At the DFT-r2SCAN level, BaOsO5 (Imm2) shows a ⟨V_Bader⟩(Ba) of 26.1 Å³, a ⟨V_Bader⟩(Os) of 10.1 Å³ and a ⟨V_Bader⟩(O) of 17.6 Å³.
At the DFT-r2SCAN level, Pt₆AuB₃ (No. 1) shows a ⟨V_Bader⟩(Pt) of 17.0 Å³, a ⟨V_Bader⟩(Au) of 17.4 Å³ and a ⟨V_Bader⟩(B) of 6.0 Å³.
At the r2SCAN+U level, delafossite PdCrO₂ shows a ⟨V_Bader⟩(Pd) of 16.9 Å³, a ⟨V_Bader⟩(Cr) of 7.4 Å³ and a ⟨V_Bader⟩(O) of 10.3 Å³.
At the r2SCAN+rVV10 level, Ba₃As₂S₈ (No. 14) shows a ⟨V_Bader⟩(Ba) of 26.8 Å³, a ⟨V_Bader⟩(As) of 13.8 Å³ and a ⟨V_Bader⟩(S) of 29.9 Å³.
According to DFT-r2SCAN, Co₈Ga (No. 139) has a ⟨V_Bader⟩(Co) of 11.0 Å³ and a ⟨V_Bader⟩(Ga) of 12.0 Å³.
According to DFT-r2SCAN, W2RhIr (Pmmm) has a ⟨V_Bader⟩(W) of 13.5 Å³, a ⟨V_Bader⟩(Rh) of 15.1 Å³ and a ⟨V_Bader⟩(Ir) of 16.9 Å³.
At the DFT-r2SCAN level, MgGaF₅ (No. 19) shows a ⟨V_Bader⟩(Mg) of 4.6 Å³, a ⟨V_Bader⟩(Ga) of 6.6 Å³ and a ⟨V_Bader⟩(F) of 13.4 Å³.
According to DFT-r2SCAN, Pd₃TlH (No. 221) has a ⟨V_Bader⟩(Pd) of 15.9 Å³, a ⟨V_Bader⟩(Tl) of 17.8 Å³ and a ⟨V_Bader⟩(H) of 3.1 Å³.
According to r2SCAN+rVV10, Rb(NH₃)₂I (No. 15) has a ⟨V_Bader⟩(Rb) of 26.6 Å³, a ⟨V_Bader⟩(N) of 19.2 Å³, a ⟨V_Bader⟩(H) of 4.5 Å³ and a ⟨V_Bader⟩(I) of 57.6 Å³.
According to DFT-r2SCAN, Ca2Rh3Si (R-3m) has a ⟨V_Bader⟩(Ca) of 12.4 Å³, a ⟨V_Bader⟩(Rh) of 20.8 Å³ and a ⟨V_Bader⟩(Si) of 15.2 Å³.
At the DFT-r2SCAN level, 6H-perovskite Ba₃TiIr₂O₉ shows a ⟨V_Bader⟩(Ba) of 21.3 Å³, a ⟨V_Bader⟩(Ti) of 7.0 Å³, a ⟨V_Bader⟩(Ir) of 11.8 Å³ and a ⟨V_Bader⟩(O) of 11.9 Å³.
At the r2SCAN+rVV10 level, KCeAgSe₃ (No. 11) shows a ⟨V_Bader⟩(K) of 21.7 Å³, a ⟨V_Bader⟩(Ag) of 20.1 Å³, a ⟨V_Bader⟩(Ce) of 19.4 Å³ and a ⟨V_Bader⟩(Se) of 36.0 Å³.
At the DFT-r2SCAN level, Ca₂Pd₄GaAs₃ (No. 115) shows a ⟨V_Bader⟩(Ca) of 13.9 Å³, a ⟨V_Bader⟩(Pd) of 20.4 Å³, a ⟨V_Bader⟩(Ga) of 16.1 Å³ and a ⟨V_Bader⟩(As) of 20.9 Å³.
According to r2SCAN+rVV10, KGaI2 (Cm) has a ⟨V_Bader⟩(K) of 21.8 Å³, a ⟨V_Bader⟩(Ga) of 27.8 Å³ and a ⟨V_Bader⟩(I) of 53.3 Å³.
According to DFT-r2SCAN, Na₂Mn₂SnS₆ (No. 12) has a ⟨V_Bader⟩(Na) of 9.6 Å³, a ⟨V_Bader⟩(Mn) of 10.5 Å³, a ⟨V_Bader⟩(Sn) of 14.2 Å³ and a ⟨V_Bader⟩(S) of 29.4 Å³.
According to DFT-r2SCAN, LiTeF₅ (No. 9) has a ⟨V_Bader⟩(Li) of 3.1 Å³, a ⟨V_Bader⟩(Te) of 16.8 Å³ and a ⟨V_Bader⟩(F) of 16.7 Å³.